{"formula": "AlCo4Ge3", "sg": "R3", "xc": "r2SCAN", "total spin moment per formula unit [μB]": 3.00}
{"formula": "GaInCu2Te4", "sg": "I-4", "xc": "HSE06+D3", "total spin moment per formula unit [μB]": 0.00}
{"formula": "ScCuBa2O4", "sg": "P4/mmm", "xc": "r2SCAN+U+rVV10", "total spin moment per formula unit [μB]": 0.00}
{"formula": "W2RbO4F5", "sg": "C2/m", "xc": "HSE06+D3", "total spin moment per formula unit [μB]": 0.00}
{"formula": "Zn2Pt2Rh2VNb", "sg": "C222", "xc": "PBEsol+SOC", "remark": "another spin order may be lower", "total spin moment per formula unit [μB]": 0.52}
{"formula": "Hf2PI2", "sg": "R-3m", "xc": "optB86b-vdW", "total spin moment per formula unit [μB]": 0.00}
{"formula": "TaBiLi2O6", "sg": "P2221", "xc": "r2SCAN+rVV10", "total spin moment per formula unit [μB]": 0.00}
{"formula": "SnVHf10Sb4", "sg": "I422", "xc": "r2SCAN", "total spin moment per formula unit [μB]": 0.00}
{"formula": "Ga2RuNi", "sg": "Fm-3m", "xc": "r2SCAN", "total spin moment per formula unit [μB]": 0.00}
{"formula": "Nb2SrBa2O8", "sg": "R-3m", "xc": "r2SCAN", "total spin moment per formula unit [μB]": 0.00}
{"formula": "Bi2Eu3", "sg": "P-3m1", "xc": "r2SCAN", "remark": "another spin order may be lower", "total spin moment per formula unit [μB]": 21.0}
{"formula": "AlDyBr6", "sg": "P312", "xc": "r2SCAN+rVV10", "remark": "4f moments left out", "total spin moment per formula unit [μB]": 0.00}
{"formula": "Ni8V2As", "sg": "C2/m", "xc": "r2SCAN", "total spin moment per formula unit [μB]": 0.00}
{"formula": "RuCo3La2Ge4", "sg": "P-4m2", "xc": "r2SCAN", "remark": "other calculations of this phase find no net moment", "total spin moment per formula unit [μB]": 1.56}
{"formula": "CoF2", "sg": "P42/mnm", "xc": "PBE", "total spin moment per formula unit [μB]": 0.00}
{"formula": "Ag4Hg", "sg": "I4/m", "xc": "r2SCAN", "total spin moment per formula unit [μB]": 0.00}